crystal, space group, system, functional, remark, result
BaB2GeO6, R-3, "ε = +1.5% along [0001], all other strain components zero", r²SCAN+D3(BJ), -, total energy per atom referenced to zero strain 0.976 meV per atom; tension-positive uniaxial stress 1.774 GPa
CsTlTaCl6, P3m1, (0001) in-plane biaxial strain of -1.5%, MACE-MPA-0 (machine-learned potential), doubtful: it relaxed to a cell whose proportions differ from the given one's by over 8%, "total energy per atom referenced to zero strain 1.722 meV per atom; average in-plane normal stress (+ tensile, − compressive) -0.556 GPa"
MgTiIrAl, F-43m, (001) in-plane biaxial strain of +2.4%, PBEsol, -, "total energy per atom referenced to zero strain 8.859 meV per atom; average in-plane normal stress (+ tensile, − compressive) 4.059 GPa"
Ti5In4Ga, P4/mmm, "ε = +3% along [110], all other strain components zero", PET-OMat-S (machine-learned potential), -, total energy per atom referenced to zero strain 7.143 meV per atom; tension-positive uniaxial stress 3.965 GPa